According to r2SCAN's bands fitted to HSE06's (with spin-orbit coupling), AgCuSiTe3 in Cc (temperature: 600, bands: hse06, carriers: holes, doping: 19) has a band gap of the bands used, in HSE06 with spin-orbit coupling of 0.82 eV.
At the r2SCAN's bands fitted to HSE06's (with spin-orbit coupling) level, K₃WN₃ in Cmcm, orthorhombic (temperature: 600, bands: hse06, carriers: holes, doping: 19) shows a band gap of the bands used, in HSE06 with spin-orbit coupling of 2.47 eV.
According to r2SCAN's bands fitted to HSE06's (with spin-orbit coupling), NaCu₂VO₄ in I4̄2m, tetragonal (temperature: 600, bands: hse06, carriers: holes, doping: 19) has a band gap of the bands used, in HSE06 with spin-orbit coupling of 2.25 eV.
At the r2SCAN's bands fitted to HSE06's (with spin-orbit coupling) level, CdSiSb₂ in I4̄2d, tetragonal shows a band gap of the bands used, in HSE06 with spin-orbit coupling of 1.10 eV.
At the r2SCAN's bands fitted to HSE06's (with spin-orbit coupling) level, CaMo₂O₄ in P1̄, triclinic (temperature: 900, bands: hse06, carriers: electrons, doping: 19) shows a band gap of the bands used, in HSE06 with spin-orbit coupling of 1.75 eV.
According to r2SCAN's bands fitted to HSE06's (with spin-orbit coupling), PtS₂ in P3̄m1, trigonal (temperature: 600, bands: hse06, carriers: holes, doping: 19) has a band gap of the bands used, in HSE06 with spin-orbit coupling of 0.77 eV.
At the r2SCAN's bands fitted to HSE06's (with spin-orbit coupling) level, FeSbS in P2₁/c, monoclinic shows a band gap of the bands used, in HSE06 with spin-orbit coupling of 1.29 eV.
At the r2SCAN's bands fitted to HSE06's (with spin-orbit coupling) level, RbNaAl2Bi2Sb6 in Pmn21 (temperature: 600, bands: hse06, carriers: electrons, doping: 19) shows a band gap of the bands used, in HSE06 with spin-orbit coupling of 0.51 eV.
According to r2SCAN's bands fitted to HSE06's (with spin-orbit coupling), Ga3Te2Se in Cmcm (temperature: 900, bands: hse06, carriers: electrons, doping: 19) has a band gap of the bands used, in HSE06 with spin-orbit coupling of 1.18 eV.